Calculated properties

Crystal  Symmetry  Theory  Result
LiCoNi4Ga2  R-3m  PBEsol  unit cell volume (hexagonal axes) 265.9 Å³; number of formula units Z 3; volume per atom 11.08 Å³
Mn2Co8AlIn5  P2/m  PBEsol  unit cell volume 213.0 Å³; number of formula units Z 1
NaAlAsI  Fmmm  MACE-MPA-0+D3(BJ) (machine-learned potential)  unit cell volume (Z = 8) 827.1 Å³
BaMo3S3  P63/m  r2SCAN  unit cell volume (Z = 2) 289.9 Å³
rock-salt AgF  -  r2SCAN+rVV10  unit cell volume 116.7 Å³; number of atoms in the cell 8
BaPd2Sn2  C2/m  HSE06  unit cell volume 253.1 Å³; number of formula units Z 2
HfTiO4  Pca21  r2SCAN  unit cell volume 268.1 Å³; number of atoms in the cell 24; volume per atom 11.17 Å³
K5YO4  I-42m  r2SCAN  unit cell volume 428.8 Å³; number of formula units Z 2
ZnMo2O7  P21  r2SCAN  unit cell volume (20 atoms) 362.2 Å³; volume per atom 18.11 Å³
MgBe4N3  P-31m  r2SCAN  unit cell volume (Z = 2) 122.6 Å³
In3AlSb4  Pmm2  HSE06  unit cell volume 268.0 Å³; number of formula units Z 1
Ti3V2  R-3m  SOGGA11  unit cell volume (hexagonal axes) 248.6 Å³; number of atoms in the cell 15; volume per atom 16.57 Å³
Ru2CoNiAl4  P4mm  PBEsol  unit cell volume (Z = 1) 99.24 Å³; volume per atom 12.40 Å³
CdZn3In4Ge4N12  P1  r2SCAN  unit cell volume (24 atoms) 312.0 Å³; volume per atom 13.00 Å³
Sr3GeSe4  Pm-3m  PET-MAD-S 1.6 (machine-learned potential)  unit cell volume (8 atoms) 232.8 Å³
BN  P-6m2  LDA  unit cell volume 34.00 Å³; number of formula units Z 2
PbSrHf2O6  Pmm2  r2SCAN  unit cell volume (Z = 1) 141.7 Å³
AgCuSb2Se4  P21/m  r2SCAN  unit cell volume (16 atoms) 410.4 Å³
Ba2BiInS5  Cmc21  r2SCAN+rVV10  unit cell volume (36 atoms) 978.1 Å³; volume per atom 27.17 Å³
Fe4V3O12  P1  r2SCAN+U  unit cell volume (Z = 1) 198.9 Å³; volume per atom 10.47 Å³
BaSr3Ti4O12  I4mm  r2SCANh  unit cell volume 483.6 Å³; number of formula units Z 2
YSF  Pnma  PET-MAD-S 1.6 (machine-learned potential)  unit cell volume 246.2 Å³; number of formula units Z 4
TiTa2Pt  Ama2  r2SCAN  unit cell volume (Z = 4) 267.3 Å³
Re4STe7  P3m1  rev-vdW-DF2  unit cell volume 294.7 Å³; number of atoms in the cell 12